Computed values

WC predicts that Heusler Ni2MnSn (space group Fm-3m) has a total spin moment per formula unit of 3.91 μB.
HSE06 predicts that CoNi5In2 (space group No. 139) (remark: another spin order may be lower) has a magnetic moment of 4.02 μB/formula unit.
r²SCAN gives Ca3ZnS3Br2 (space group No. 156) a total magnetic moment of 0.00 μB/formula unit.
r²SCAN gives CaPdF4 (space group No. 140) a total magnetic moment per formula unit of 2.00 μB.
r²SCAN gives monoclinic copper difluoride (space group No. 14) a total magnetic moment of 0.00 μB per formula unit.
r²SCAN predicts that Mn2CoNiGe2 (space group P-6m2) (remark: other calculations of this phase find no net moment) has a magnetic moment of 7.70 μB/formula unit.
r2SCAN+U+rVV10 predicts that NiFe2Cl6 (space group No. 58) has a magnetic moment of 0.00 μB per formula unit.
r²SCAN predicts that sillenite-type Bi12TiO20 has a magnetic moment of 0.00 μB per formula unit.
r2SCANh predicts that LuGaO3 (space group No. 185) has a magnetic moment of 0.00 μB/formula unit.
r²SCAN predicts that Li3In3Ga2Nb4O8 (space group No. 147) has a net moment per formula unit of 0.00 μB.
r2SCAN+rVV10 predicts that CsSc3O5 (space group No. 187) has a net moment of 0.00 μB/formula unit.
r²SCAN gives Ta2Au (space group No. 136) a magnetic moment per formula unit of 0.00 μB.